Simulation summary

DFT (r2SCAN) run on SnAl₃Pt₄Y₂ in No. 115 finished: plasma frequency ωp = 3.93 eV, root mean square (RMS) electron velocity on the Fermi surface = 4.88 ×10⁵ m/s, ρλ = 17.0 ×10⁻¹⁶ Ω m², ħω_p,min = 2.13 eV, largest principal value of ωp = 4.57 eV, product of resistivity and electron mean free path along the most favourable axis = 12.3 ×10⁻¹⁶ Ω m²
DFT (r2SCAN) run on Ga₅Ni₂La in No. 71 finished: plasma frequency ωp = 4.98 eV, root mean square (RMS) electron velocity on the Fermi surface = 7.12 ×10⁵ m/s, ρλ = 15.0 ×10⁻¹⁶ Ω m², ħω_p,min = 4.29 eV, largest principal value of ωp = 5.37 eV, product of resistivity and electron mean free path along the most favourable axis = 12.6 ×10⁻¹⁶ Ω m²
DFT (r2SCAN) run on FeLaGeSi in No. 11 finished: plasma frequency ωp = 1.94 eV, root mean square (RMS) electron velocity on the Fermi surface = 2.76 ×10⁵ m/s, ρλ = 39.2 ×10⁻¹⁶ Ω m², ħω_p,min = 1.68 eV, largest principal value of ωp = 2.21 eV, product of resistivity and electron mean free path along the most favourable axis = 31.7 ×10⁻¹⁶ Ω m²
DFT (r2SCAN) run on V4Co5 in I4/mmm finished: plasma frequency ωp = 2.12 eV, root mean square (RMS) electron velocity on the Fermi surface = 1.66 ×10⁵ m/s, ρλ = 20.4 ×10⁻¹⁶ Ω m², ħω_p,min = 1.89 eV, largest principal value of ωp = 2.50 eV, product of resistivity and electron mean free path along the most favourable axis = 16.3 ×10⁻¹⁶ Ω m²
DFT (r2SCAN) run on VCr2Pd9 in P4/mmm finished: plasma frequency ωp = 3.10 eV, root mean square (RMS) electron velocity on the Fermi surface = 2.31 ×10⁵ m/s, ρλ = 13.3 ×10⁻¹⁶ Ω m², ħω_p,min = 2.06 eV, largest principal value of ωp = 3.51 eV, product of resistivity and electron mean free path along the most favourable axis = 10.8 ×10⁻¹⁶ Ω m²
DFT (r2SCAN) run on Al₅CoV in No. 123 finished: plasma frequency ωp = 3.12 eV, root mean square (RMS) electron velocity on the Fermi surface = 4.37 ×10⁵ m/s, ρλ = 23.1 ×10⁻¹⁶ Ω m², ħω_p,min = 2.91 eV, largest principal value of ωp = 3.22 eV, product of resistivity and electron mean free path along the most favourable axis = 22.1 ×10⁻¹⁶ Ω m²
r2SCAN+rVV10 run on ScBa₂P₂ in No. 72 finished: plasma frequency ωp = 2.10 eV, root mean square (RMS) electron velocity on the Fermi surface = 2.67 ×10⁵ m/s, ρλ = 32.1 ×10⁻¹⁶ Ω m², ħω_p,min = 1.92 eV, largest principal value of ωp = 2.32 eV, product of resistivity and electron mean free path along the most favourable axis = 25.9 ×10⁻¹⁶ Ω m²
DFT (r2SCAN) run on MgMoRh6 in P4/mmm finished: plasma frequency ωp = 5.01 eV, root mean square (RMS) electron velocity on the Fermi surface = 4.10 ×10⁵ m/s, ρλ = 8.92 ×10⁻¹⁶ Ω m², ħω_p,min = 4.77 eV, largest principal value of ωp = 5.13 eV, product of resistivity and electron mean free path along the most favourable axis = 8.77 ×10⁻¹⁶ Ω m²
DFT (r2SCAN) run on Sr2Ir4ZnGe3 in P-4m2 finished: plasma frequency ωp = 3.58 eV, root mean square (RMS) electron velocity on the Fermi surface = 5.22 ×10⁵ m/s, ρλ = 20.4 ×10⁻¹⁶ Ω m², ħω_p,min = 2.91 eV, largest principal value of ωp = 3.87 eV, product of resistivity and electron mean free path along the most favourable axis = 17.4 ×10⁻¹⁶ Ω m²
DFT (r2SCAN) run on IrRuBaGe₂ in No. 119 finished: plasma frequency ωp = 3.49 eV, root mean square (RMS) electron velocity on the Fermi surface = 5.16 ×10⁵ m/s, ρλ = 21.4 ×10⁻¹⁶ Ω m², ħω_p,min = 2.95 eV, largest principal value of ωp = 4.38 eV, product of resistivity and electron mean free path along the most favourable axis = 13.4 ×10⁻¹⁶ Ω m²
DFT (r2SCAN) run on V4Zn in I4/mmm finished: plasma frequency ωp = 3.45 eV, root mean square (RMS) electron velocity on the Fermi surface = 2.52 ×10⁵ m/s, ρλ = 11.1 ×10⁻¹⁶ Ω m², ħω_p,min = 2.23 eV, largest principal value of ωp = 3.92 eV, product of resistivity and electron mean free path along the most favourable axis = 8.60 ×10⁻¹⁶ Ω m²
DFT (r2SCAN) run on Al₄Au₄Pd₃ in No. 71 finished: plasma frequency ωp = 5.20 eV, root mean square (RMS) electron velocity on the Fermi surface = 8.07 ×10⁵ m/s, ρλ = 15.4 ×10⁻¹⁶ Ω m², ħω_p,min = 5.00 eV, largest principal value of ωp = 5.32 eV, product of resistivity and electron mean free path along the most favourable axis = 13.9 ×10⁻¹⁶ Ω m²
DFT (r2SCAN) run on Fe5RhIr6 in Cmmm finished: plasma frequency ωp = 3.21 eV, root mean square (RMS) electron velocity on the Fermi surface = 3.23 ×10⁵ m/s, ρλ = 16.9 ×10⁻¹⁶ Ω m², ħω_p,min = 2.96 eV, largest principal value of ωp = 3.34 eV, product of resistivity and electron mean free path along the most favourable axis = 15.7 ×10⁻¹⁶ Ω m²
DFT (r2SCAN) run on BaNiCuSi in P-6m2 finished: plasma frequency ωp = 4.63 eV, root mean square (RMS) electron velocity on the Fermi surface = 5.53 ×10⁵ m/s, ρλ = 14.6 ×10⁻¹⁶ Ω m², ħω_p,min = 1.68 eV, largest principal value of ωp = 5.54 eV, product of resistivity and electron mean free path along the most favourable axis = 10.4 ×10⁻¹⁶ Ω m²
DFT (r2SCAN) run on ZnScSi in No. 194 finished: plasma frequency ωp = 3.04 eV, root mean square (RMS) electron velocity on the Fermi surface = 5.60 ×10⁵ m/s, ρλ = 30.4 ×10⁻¹⁶ Ω m², largest principal value of ωp = 3.32 eV, product of resistivity and electron mean free path along the most favourable axis = 25.2 ×10⁻¹⁶ Ω m²
DFT (r2SCAN) run on SrNiRhSi2 in I-4m2 finished: plasma frequency ωp = 4.56 eV, root mean square (RMS) electron velocity on the Fermi surface = 4.43 ×10⁵ m/s, ρλ = 12.0 ×10⁻¹⁶ Ω m², ħω_p,min = 4.44 eV, largest principal value of ωp = 4.62 eV, product of resistivity and electron mean free path along the most favourable axis = 10.8 ×10⁻¹⁶ Ω m²
DFT (r2SCAN) run on TaTi₂ZrN₄ in No. 10 finished: plasma frequency ωp = 7.74 eV, root mean square (RMS) electron velocity on the Fermi surface = 7.70 ×10⁵ m/s, ρλ = 6.52 ×10⁻¹⁶ Ω m², ħω_p,min = 7.67 eV, largest principal value of ωp = 7.80 eV, product of resistivity and electron mean free path along the most favourable axis = 6.40 ×10⁻¹⁶ Ω m²
DFT (r2SCAN) run on GaMg₃Ca in No. 11 finished: plasma frequency ωp = 3.98 eV, root mean square (RMS) electron velocity on the Fermi surface = 5.82 ×10⁵ m/s, ρλ = 19.5 ×10⁻¹⁶ Ω m², ħω_p,min = 3.50 eV, largest principal value of ωp = 4.53 eV, product of resistivity and electron mean free path along the most favourable axis = 15.9 ×10⁻¹⁶ Ω m²
r2SCAN+U run on V₄CaO₈ in No. 12 finished: plasma frequency ωp = 1.13 eV, root mean square (RMS) electron velocity on the Fermi surface = 1.63 ×10⁵ m/s, ρλ = 65.1 ×10⁻¹⁶ Ω m², ħω_p,min = 0.20 eV, largest principal value of ωp = 1.75 eV, product of resistivity and electron mean free path along the most favourable axis = 27.3 ×10⁻¹⁶ Ω m²
DFT (r2SCAN) run on Ni₃V₂ in No. 63 finished: plasma frequency ωp = 2.32 eV, root mean square (RMS) electron velocity on the Fermi surface = 1.84 ×10⁵ m/s, ρλ = 18.4 ×10⁻¹⁶ Ω m², ħω_p,min = 1.50 eV, largest principal value of ωp = 2.82 eV, product of resistivity and electron mean free path along the most favourable axis = 12.3 ×10⁻¹⁶ Ω m²
DFT (r2SCAN) run on Ga₂Cu₃Mg₂ in No. 12 finished: plasma frequency ωp = 5.87 eV, root mean square (RMS) electron velocity on the Fermi surface = 9.28 ×10⁵ m/s, ρλ = 14.0 ×10⁻¹⁶ Ω m², ħω_p,min = 4.41 eV, largest principal value of ωp = 7.06 eV, product of resistivity and electron mean free path along the most favourable axis = 10.6 ×10⁻¹⁶ Ω m²
DFT (r2SCAN) run on CoCu₂Te₃ in No. 12 finished: plasma frequency ωp = 2.56 eV, root mean square (RMS) electron velocity on the Fermi surface = 3.78 ×10⁵ m/s, ρλ = 29.7 ×10⁻¹⁶ Ω m², ħω_p,min = 1.53 eV, largest principal value of ωp = 3.75 eV, product of resistivity and electron mean free path along the most favourable axis = 14.6 ×10⁻¹⁶ Ω m²
DFT (r2SCAN) run on Ru₃CoAs₈ in No. 10 finished: plasma frequency ωp = 1.24 eV, root mean square (RMS) electron velocity on the Fermi surface = 3.25 ×10⁵ m/s, ρλ = 106 ×10⁻¹⁶ Ω m², ħω_p,min = 0.55 eV, largest principal value of ωp = 1.82 eV, product of resistivity and electron mean free path along the most favourable axis = 49.6 ×10⁻¹⁶ Ω m²
DFT (r2SCAN) run on Al₆ZnAg in No. 38 finished: plasma frequency ωp = 9.73 eV, root mean square (RMS) electron velocity on the Fermi surface = 13.0 ×10⁵ m/s, ρλ = 7.14 ×10⁻¹⁶ Ω m², ħω_p,min = 8.99 eV, largest principal value of ωp = 11.00 eV, product of resistivity and electron mean free path along the most favourable axis = 5.65 ×10⁻¹⁶ Ω m²
r2SCAN+rVV10 run on Y6Sn2BiTe3 in C2/m finished: plasma frequency ωp = 2.99 eV, root mean square (RMS) electron velocity on the Fermi surface = 7.06 ×10⁵ m/s, ρλ = 39.3 ×10⁻¹⁶ Ω m², ħω_p,min = 2.87 eV, largest principal value of ωp = 3.08 eV, product of resistivity and electron mean free path along the most favourable axis = 36.7 ×10⁻¹⁶ Ω m²
DFT (r2SCAN) run on Y2Au3Al4Ge in P-4m2 finished: plasma frequency ωp = 4.73 eV, root mean square (RMS) electron velocity on the Fermi surface = 7.17 ×10⁵ m/s, ρλ = 16.8 ×10⁻¹⁶ Ω m², ħω_p,min = 3.18 eV, largest principal value of ωp = 5.34 eV, product of resistivity and electron mean free path along the most favourable axis = 13.5 ×10⁻¹⁶ Ω m²
DFT (r2SCAN) run on CuNi₂Sc₂ in No. 71 finished: plasma frequency ωp = 3.49 eV, root mean square (RMS) electron velocity on the Fermi surface = 3.46 ×10⁵ m/s, ρλ = 15.4 ×10⁻¹⁶ Ω m², ħω_p,min = 2.56 eV, largest principal value of ωp = 4.64 eV, product of resistivity and electron mean free path along the most favourable axis = 9.67 ×10⁻¹⁶ Ω m²
DFT (r2SCAN) run on IrLaSiH in No. 129 finished: plasma frequency ωp = 3.43 eV, root mean square (RMS) electron velocity on the Fermi surface = 4.34 ×10⁵ m/s, ρλ = 19.2 ×10⁻¹⁶ Ω m², ħω_p,min = 3.32 eV, largest principal value of ωp = 3.49 eV, product of resistivity and electron mean free path along the most favourable axis = 17.5 ×10⁻¹⁶ Ω m²
DFT (r2SCAN) run on ZnNi₅Ti₆ in No. 12 finished: plasma frequency ωp = 2.86 eV, root mean square (RMS) electron velocity on the Fermi surface = 2.42 ×10⁵ m/s, ρλ = 16.5 ×10⁻¹⁶ Ω m², ħω_p,min = 2.19 eV, largest principal value of ωp = 3.59 eV, product of resistivity and electron mean free path along the most favourable axis = 11.7 ×10⁻¹⁶ Ω m²
DFT (r2SCAN) run on Y3PdAl5 in P-62m finished: plasma frequency ωp = 3.11 eV, root mean square (RMS) electron velocity on the Fermi surface = 5.05 ×10⁵ m/s, ρλ = 26.5 ×10⁻¹⁶ Ω m², ħω_p,min = 3.04 eV, largest principal value of ωp = 3.15 eV, product of resistivity and electron mean free path along the most favourable axis = 25.6 ×10⁻¹⁶ Ω m²
DFT (r2SCAN) run on ZrFe in Pm-3m finished: plasma frequency ωp = 3.87 eV, root mean square (RMS) electron velocity on the Fermi surface = 4.48 ×10⁵ m/s, ρλ = 16.3 ×10⁻¹⁶ Ω m²
DFT (r2SCAN) run on Sc2MoRu3 in Cmmm finished: plasma frequency ωp = 4.37 eV, root mean square (RMS) electron velocity on the Fermi surface = 5.60 ×10⁵ m/s, ρλ = 15.3 ×10⁻¹⁶ Ω m², ħω_p,min = 3.20 eV, largest principal value of ωp = 5.10 eV, product of resistivity and electron mean free path along the most favourable axis = 11.1 ×10⁻¹⁶ Ω m²